Task: estimate the r2SCAN result for Al₃P₂As (No. 156).
Answer: unit cell volume 127.8 Å³, number of atoms in the cell 6 and volume per atom 21.30 Å³

Task: estimate the r2SCAN result for CoNiGeSi (No. 25).
Answer: volume of the unit cell (4 atoms) 47.44 Å³

Q: What does r2SCAN give for PtNi₃ (No. 166)?
A: The volume of the conventional unit cell (hexagonal axes) is 145.9 Å³, the number of atoms in the cell is 12 and the volume per atom is 12.16 Å³.

Task: estimate the r2SCAN result for Li₈GdAg (No. 12).
Answer: conventional cell volume (Z = 4) 853.2 Å³

Q: What does r2SCAN give for Ba₂SrCaS₄ (No. 65)?
A: The unit cell volume is 473.5 Å³ and the number of atoms in the cell is 16.

Task: estimate the HSE06 result for PtCoMn₄ (No. 11) (remark: doubtful).
Answer: volume of the unit cell 186.0 Å³ and number of formula units Z 2

Task: estimate the BEEF-vdW result for La₆AgAu₃ (No. 38).
Answer: volume of the conventional unit cell 598.6 Å³ and number of formula units Z 2

Q: What does r2SCAN give for Ca2MgPd4Si3 (P-4m2)?
A: The unit cell volume (Z = 1) is 180.9 Å³.

Task: estimate the GFN1-xTB (tight binding) result for TaW₂MoS₈ (No. 156).
Answer: unit-cell volume (12 atoms) 205.5 Å³ and volume per atom 17.12 Å³

Task: estimate the rigid-ion Morse (force field) result for Mg2ZnO3 (P3m1).
Answer: unit cell volume 143.0 Å³ and number of atoms in the cell 12

Q: What does SevenNet-l3i5 (machine-learned potential) give for Sr4Y3Sc5O16 (Pm)?
A: The unit cell volume is 381.9 Å³, the number of atoms in the cell is 28 and the volume per atom is 13.64 Å³.

Q: What does PET-MAD-S 1.6 (machine-learned potential) give for SnGe2SiO8 (Cmm2)?
A: The unit cell volume is 230.1 Å³ and the number of formula units Z is 2.

Task: estimate the r2SCAN+rVV10 result for TaCoB (No. 59).
Answer: unit cell volume 323.1 Å³, number of atoms in the cell 30 and volume per atom 10.77 Å³

Q: What does r2SCAN give for manganese arsenide (MnAs) (No. 129)?
A: The volume of the unit cell is 87.20 Å³ and the number of formula units Z is 2.

Q: What does PET-OMat-S (machine-learned potential) give for ilmenite-type manganese titanate?
A: The cell volume (hexagonal axes, 30 atoms) is 338.4 Å³.

Task: estimate the r2SCAN result for CaNbVO6 (Cm).
Answer: cell volume (Z = 2) 233.3 Å³ and volume per atom 12.96 Å³